Computed values

SrCaOsH₆ in F4̄3m, cobalt incorporated on the osmium sublattice (CoOs), 1 in 4 by MACE-MPA-0 (machine-learned potential) => substitutional energy 0.47 eV
CdHg2SeTe2 in P3m1, S substituting for Se, 1 in 4 by DFT-PBEsol => substitutional energy 0.17 eV